Computed values

Zr₀.₉₃₈Mn₀.₀₆₂O₂ (space group P2₁/c), disordered solid solution; DFT-r2SCAN; mean sizes of spin moments in atomic spheres (Mn) 2.53 μB
Ba₀.₅Sr₁.₅CuO₃ (space group Immm), disordered solid solution; DFT-r2SCAN; mean sizes of spin moments in atomic spheres (Cu) 0.44 μB
Cd0.938V0.062S (space group P63mc), random alloy; r2SCAN+rVV10; mean sizes of spin moments in atomic spheres (V) 2.26 μB
Cd₀.₆₂₅Cr₀.₃₇₅Se (space group P6₃mc), disordered solid solution; r2SCAN+rVV10; mean sizes of spin moments in atomic spheres (Cr) 3.47 μB; mean sizes of spin moments in atomic spheres (Se) 0.05 μB
La₀.₇₅Gd₁.₂₅O₃ (space group P-3m1), disordered solid solution; DFT-r2SCAN; mean sizes of spin moments in atomic spheres (Gd) 6.84 μB